[r2SCAN meta-GGA] wurtzite ZnSe (P6_3mc) (remark: signs depend on the cell's orientation): second-harmonic generation coefficient d33 = 24.8 pm/V, second-harmonic generation coefficient d31 = -9.86 pm/V
[r2SCAN meta-GGA] ordered Mg0.5Zn0.5S (I-42d) (remark: signs depend on the cell's orientation): second-harmonic generation coefficient d14 = 4.55 pm/V